Computed values

Task: estimate the r2SCAN meta-GGA result for RbAlAs₂O₇ in P1̄.
Answer: second-order elastic constant C11 141 GPa, second-order elastic constant C12 51.2 GPa, second-order elastic constant C13 17.9 GPa, second-order elastic constant C22 146 GPa, second-order elastic constant C23 32.3 GPa and second-order elastic constant C33 103 GPa

Q: What does r2SCAN meta-GGA give for Nb₂Pd₄Au₃ in C2/m?
A: The second-order elastic constant C11 is 305 GPa, the second-order elastic constant C12 is 174 GPa, the second-order elastic constant C13 is 134 GPa, the second-order elastic constant C22 is 261 GPa, the second-order elastic constant C23 is 175 GPa and the second-order elastic constant C33 is 268 GPa.

Q: What does r2SCAN meta-GGA give for Y4ZnC2Bi in P-6m2?
A: The second-order elastic constant C11 is 145 GPa, the second-order elastic constant C12 is 53.2 GPa, the second-order elastic constant C13 is 41.3 GPa, the second-order elastic constant C33 is 136 GPa and the second-order elastic constant C44 is 37.9 GPa.

Q: What does r2SCAN+rVV10 give for SrSnOTe in Pnma?
A: The second-order elastic constant C44 is 27.7 GPa, the second-order elastic constant C55 is 28.0 GPa and the second-order elastic constant C66 is 33.1 GPa.

Q: What does r2SCAN meta-GGA give for Sr₆Rh₂Pt in P3̄1m?
A: The second-order elastic constant C11 is 45.0 GPa, the second-order elastic constant C12 is 24.9 GPa, the second-order elastic constant C13 is 22.4 GPa, the second-order elastic constant C33 is 43.0 GPa, the second-order elastic constant C44 is 15.1 GPa and the second-order elastic constant C15 is 2.8 GPa.

Q: What does r2SCAN meta-GGA give for La3Al3Ge2 in Cmcm?
A: The second-order elastic constant C11 is 124 GPa, the second-order elastic constant C12 is 48.9 GPa, the second-order elastic constant C13 is 42.9 GPa, the second-order elastic constant C22 is 125 GPa, the second-order elastic constant C23 is 22.6 GPa and the second-order elastic constant C33 is 131 GPa.

Q: What does r2SCAN meta-GGA give for RhCuGe in P4/nmm?
A: The second-order elastic constant C11 is 236 GPa, the second-order elastic constant C12 is 184 GPa, the second-order elastic constant C13 is 133 GPa, the second-order elastic constant C33 is 306 GPa, the second-order elastic constant C44 is 65.0 GPa and the second-order elastic constant C66 is 99.5 GPa.

Q: What does r2SCAN meta-GGA give for Zn₂Ga₃ in C2/m (remark: elastically unstable)?
A: The second-order elastic constant C44 is -8.0 GPa, the second-order elastic constant C55 is 13.3 GPa, the second-order elastic constant C66 is -0.3 GPa, the second-order elastic constant C15 is 8.0 GPa, the second-order elastic constant C25 is -6.9 GPa and the second-order elastic constant C35 is 8.0 GPa.